Computed values

| crystal | theory | remark | result |
|---|---|---|---|
| hexagonal InGaO3(0001) covered by high-temperature BaGeO3(001) | r²SCAN+rVV10 | - | work of separation 1.17 J/m²; shortest distance across 1.91 Å; interface dipole -1.45 eV |
| Pm-3m Pd3Sn(100) on R3c BaB2O4(11-20) | r²SCAN+rVV10 | this method failed a lab check: work of separation | work of separation 0.843 J/m² |
| orthorhombic Bi2O2S(021) covered by hexagonal YSi2(11-20) | r²SCAN+rVV10 | this method failed a lab check: work of separation | work of separation 0.925 J/m² |
| hexagonal BeO(10-10) covered by rhombohedral RbYS2(10-14) | r²SCAN+rVV10 | - | work of separation 1.05 J/m²; shortest distance across 2.28 Å; interface dipole -0.83 eV |